Computed values

At the hybrid DFT (HSE06) level, AgTiF5 (Immm) shows a computed least direct gap of 3.45 eV and a computed band gap with spin-orbit coupling of 3.31 eV.
According to DFT (r2SCAN), AcIO4 (P21/c) has a computed least direct gap of 3.38 eV and a computed band gap with spin-orbit coupling of 3.08 eV.
At the hybrid DFT (HSE06) level, Sr2Sb2S5 (P21/c) shows a computed least direct gap of 2.63 eV, a computed band gap with spin-orbit coupling of 2.57 eV and a computed least direct gap with spin-orbit coupling of 2.60 eV.
According to hybrid DFT (HSE06), Cu2CdMn3O8 (P4332) has a computed least direct gap of 1.17 eV.
At the DFT (r2SCAN) level, MgSn(SO4)2 (C2/m) shows a computed least direct gap of 4.78 eV and a computed band gap with spin-orbit coupling of 4.48 eV.
At the hybrid DFT (HSE06) level, Ba5Sc6O14 (Cmc21) shows a computed least direct gap of 5.06 eV and a computed band gap with spin-orbit coupling of 5.05 eV.
At the hybrid DFT (HSE06) level, C2H9Cl2N5 (P21/c) shows a computed least direct gap of 5.13 eV and a computed band gap with spin-orbit coupling of 5.12 eV.
At the hybrid DFT (HSE06) level, KMnOsO6 (P312) shows a computed least direct gap of 1.78 eV.
At the hybrid DFT (HSE06) level, BaMg2CrN4 (Pmn21) shows a computed least direct gap of 2.64 eV and a computed band gap with spin-orbit coupling of 2.60 eV.
At the hybrid DFT (HSE06) level, Tl2InP2S7 (C2/m) shows a computed least direct gap of 2.69 eV, a computed band gap with spin-orbit coupling of 2.57 eV and a computed least direct gap with spin-orbit coupling of 2.65 eV.
At the hybrid DFT (HSE06) level, CuVS2 (R3m) shows a computed least direct gap of 1.42 eV.
At the r²SCAN+U level, BeMn3O4 (P-43m) shows a computed least direct gap of 1.64 eV.
According to hybrid DFT (HSE06), Mg(H2PO4)2·2H2O (P21/c) has a computed least direct gap of 7.70 eV and a computed band gap with spin-orbit coupling of 7.66 eV.
According to hybrid DFT (HSE06), C18H18CuN8O16 (P-1) has a computed least direct gap of 2.99 eV.
According to hybrid DFT (HSE06), Al2GeO5 (Cmcm) has a computed least direct gap of 6.11 eV, a density of 4.37 g/cm³ and an energy above competing phases of 53 meV/atom.
According to r²SCAN+rVV10, Cs3Nb2OCl10 (I4/mmm) has a computed least direct gap of 0.24 eV.